DFT results

r2SCAN run on CuMn3Pd4 (Fmmm, orthorhombic) finished: net magnetization = 0.0 μ_B/atom
r2SCAN run on BaPtPuS3 (Cmcm, orthorhombic) finished: net magnetization = 0.0 μ_B/atom
r2SCAN run on CrFe2Pd9 (P4/mmm, tetragonal) finished: net magnetization = 0.5 μ_B/atom
r2SCAN run on CaNi7O12 (Im-3) finished: net magnetization = 0.3 μ_B/atom
WC run on CoPt8 (I4/mmm, tetragonal), +1.5% biaxial strain in the (001) plane finished: net magnetization = 0.4 μ_B/atom
LDA run on ClNiO3Sr2, (100) slab, about 8 Å thick, with V for the outermost Ni finished: net magnetization = 0.2 μ_B/atom
HSEsol run on Ru2Co3Ni (P3m1), (11-20) surface, 3.9 Å film (remark: doubtful: the cells may be in different spin or electronic states, so their differences needn't come from the stated change) finished: net magnetization = 1.4 μ_B/atom
r2SCAN run on F8Na2Zn3 (C2/m, monoclinic) finished: net magnetization = 0.0 μ_B/atom